Heusler TiCo$_2$Al [Fm$\bar{3}$m, cubic] by EAM (force field) → unit cell volume 221.0 Å³, number of formula units Z 4
Ir$_2$Rh$_3$Pt$_2$ [C2/m, monoclinic] by DFT-r2SCAN → unit cell volume (14 atoms) 200.0 Å³
ZrTiGe$_2$O$_8$ [C222, orthorhombic] by DFT-r2SCAN → unit cell volume 280.2 Å³, number of formula units Z 2, volume per atom 11.67 Å³
MgLaNi$_2$P$_2$ [P$\bar{3}$m1, trigonal] by r2SCAN+rVV10 → unit cell volume 95.07 Å³, number of formula units Z 1
Mn$_5$Co$_3$ [I4/mmm, tetragonal] by MEAM (force field) → unit cell volume (16 atoms) 186.6 Å³, volume per atom 11.66 Å³
TiSn$_3$S$_4$Se$_4$ [Cm, monoclinic] by DFT-PBEsol → unit cell volume (24 atoms) 575.8 Å³
MgScZr [I4mm, tetragonal] by DFT-r2SCAN → unit cell volume (Z = 2) 140.6 Å³
NaYCl$_4$ [P$\bar{1}$, triclinic] by r2SCAN+rVV10 → unit cell volume (Z = 2) 291.7 Å³
Mo$_2$Pd$_6$Pt [C2/m, monoclinic] by DFT-r2SCAN → unit cell volume (18 atoms) 268.9 Å³, volume per atom 14.94 Å³
CaIn [Pm-3m] by PET-MAD-S 1.6 (machine-learned potential) → unit cell volume 56.31 Å³, number of atoms in the cell 2
La$_3$Pd$_2$Cu$_3$ [Cmcm, orthorhombic] by DFT-r2SCAN → unit cell volume 724.2 Å³, number of atoms in the cell 32, volume per atom 22.63 Å³
CsY$_3$Zr$_5$N$_9$ [P6$_3$mc, hexagonal] by r2SCAN+rVV10 → unit cell volume (Z = 2) 499.7 Å³